First-principles data

r2SCAN+U predicts that monoclinic Ba2Cu2P2Te2O13 (No. 15) has a paramagnetic Curie–Weiss temperature of -27 K.
r2SCAN+U predicts that orthorhombic Rb2CoPdO4 (No. 38) has a paramagnetic Curie–Weiss temperature of -30 K.